Simulation summary

[DSH] ordered Ga0.625Al0.375Se0.875S0.125 (P3m1), at 1.5 gigapascals: calculated min. direct gap = 2.199 eV
[RS-DDH] Fr2PdH6 (Fm-3m), at 3 gigapascals: calculated min. direct gap = 5.394 eV
[evGW0@r2SCAN] HfGeO4 (Cmmm), +3% (001) biaxial strain: calculated min. direct gap = 3.751 eV
[r2SCAN] Pb5Se4Te (C2/m): calculated min. direct gap = 0.761 eV